DFT results

formula	space group	theory	ion-clamped dielectric constant	index of refraction	refractive index anisotropy (Δn)	reflectance in the transparent region below the gap	α_e [Å³ per formula unit]
Na₃Ca₃GaP₄	#186	HSE06	6.47	2.54	0.110	0.190	39.2